Simulation summary

Formula; Symmetry; System; Theory; Mean lattice thermal conductivity at 300 K by the Boltzmann equation in a learned potential [W/(m K)]; Lattice thermal conductivity in its best direction at 300 K by the Boltzmann equation in a learned potential [W/(m K)]; Lattice thermal conductivity in its worst direction at 300 K by the Boltzmann equation in a learned potential [W/(m K)]; Ratio of the best direction's lattice thermal conductivity to the worst's at 300 K by the Boltzmann equation in a learned potential; Mean lattice thermal conductivity with one isotope of each element at 300 K by the Boltzmann equation in a learned potential [W/(m K)]; Mean width of the phonons, as a share of their frequency, at 300 K by the Boltzmann equation in a learned potential [%]
SiSeS; P2₁/c, monoclinic; temperature: 300; Boltzmann equation in PET-MAD, on a structure that the potential relaxed and DFT didn't; 2.99; 5.51; 0.59; 9.35; 3.08; 0.99
BaSrPbW₃Si₃N₁₂; P6₃, hexagonal; temperature: 300; Boltzmann equation in PET-MAD, on a structure that the potential relaxed and DFT didn't; 2.20; 2.32; 2.15; 1.08; 2.23; 1.84
carlfriesite (CaTe₃O₈); -; temperature: 300; Boltzmann equation in PET-MAD, on a structure that the potential relaxed and DFT didn't; 3.90; 5.17; 2.68; 1.93; 3.93; 1.75